Q: What does r2SCAN+rVV10 give for monoclinic Zn₁₂Sb₂S₁₅ (space group Cm)?
A: The volume of the conventional unit cell (58 atoms) is 1217 Å³.

Q: What does PET-MAD-S 1.6 (machine-learned potential) give for monoclinic AlWN₃ (space group P2₁/m)?
A: The volume of the unit cell is 131.1 Å³ and the number of atoms in the cell is 10.

Task: estimate the PET-OMat-S (machine-learned potential) result for tetragonal VNi₂Ga (space group P4/mmm).
Answer: unit cell volume (4 atoms) 48.41 Å³

Task: estimate the GGA-PBEsol result for TlGaS2 (space group I4/mcm).
Answer: volume of the conventional unit cell (16 atoms) 365.9 Å³

Q: What does r2SCAN+SOC give for monoclinic Mg₂AlNb₆C₃ (space group Cm)?
A: The unit cell volume is 370.6 Å³, the number of atoms in the cell is 24 and the volume per atom is 15.44 Å³.

Task: estimate the GGA-PBE result for L12 Ni3Ge (space group Pm-3m).
Answer: unit cell volume (4 atoms) 45.83 Å³

Task: estimate the PET-OMAD-S+D3(BJ) (machine-learned potential) result for tetragonal ordered Al₀.₅Ga₀.₅BP₂ (space group P4̄2m).
Answer: volume of the conventional unit cell 121.4 Å³ and number of atoms in the cell 8

Task: estimate the r²SCAN result for tetragonal Li₂CePN (space group I4/mcm).
Answer: unit cell volume (20 atoms) 311.6 Å³

Q: What does SCAN+rVV10 give for tetragonal Hf₂Co (space group I4/mcm)?
A: The unit-cell volume is 205.7 Å³ and the number of formula units Z is 4.

Task: estimate the PET-OMat-S (machine-learned potential) result for rock-salt cadmium selenide.
Answer: unit cell volume (Z = 4) 189.9 Å³

Q: What does GGA-PBEsol give for rhombohedral Ga₂Al₃As₄Sb (space group R3m)?
A: The unit-cell volume (hexagonal axes) is 718.8 Å³, the number of formula units Z is 3 and the volume per atom is 23.96 Å³.

Task: estimate the r2SCAN+rVV10 result for CaZnH4 (space group I-42m).
Answer: volume of the unit cell (Z = 2) 137.9 Å³

Task: estimate the SevenNet-0 (machine-learned potential) result for Ti5NbN6 (space group P-3m1).
Answer: unit-cell volume 118.3 Å³, number of atoms in the cell 12 and volume per atom 9.860 Å³

Task: estimate the PET-OMat-S (machine-learned potential) result for monoclinic Ta₂V₄N₃ (space group C2/m).
Answer: unit cell volume (Z = 2) 209.0 Å³

Q: What does r2SCAN+rVV10 give for LiSrP (space group P63/mmc)?
A: The unit-cell volume is 131.9 Å³ and the number of formula units Z is 2.

Task: estimate the GGA-PBEsol result for Ga8P3NAs4 (space group R3m).
Answer: unit cell volume (hexagonal axes) 964.5 Å³ and number of formula units Z 3